DFT results

At the HSE06 level, Al2Ca4Si2O11 (C2) shows a lattice thermal conductivity along a at 300 K by the Boltzmann equation in HSE06 of 3.70 W/(m K), a lattice thermal conductivity along b at 300 K by the Boltzmann equation in HSE06 of 3.04 W/(m K), a lattice thermal conductivity along c at 300 K by the Boltzmann equation in HSE06 of 3.42 W/(m K), a free path beyond which half of the heat is carried at 300 K by the Boltzmann equation in HSE06 of 8.4 nm, a mean lattice thermal conductivity with one isotope of each element at 300 K by the Boltzmann equation in HSE06 of 3.35 W/(m K) and a share of the heat-carrying phonons' scattering that is by four-phonon collisions at 300 K by the Boltzmann equation in HSE06 of 12.9 %.
At the HSE06 level, Li3Ni5O10 (P1) (remark: without scattering by spins, k-mesh untested) shows a lattice thermal conductivity along a at 300 K by the Boltzmann equation in HSE06 of 12.10 W/(m K), a lattice thermal conductivity along b at 300 K by the Boltzmann equation in HSE06 of 5.88 W/(m K), a lattice thermal conductivity along c at 300 K by the Boltzmann equation in HSE06 of 6.99 W/(m K), a mean lattice thermal conductivity with one isotope of each element at 300 K by the Boltzmann equation in HSE06 of 9.39 W/(m K) and a lattice thermal conductivity in its best direction at 300 K by the Boltzmann equation in HSE06 of 13.37 W/(m K).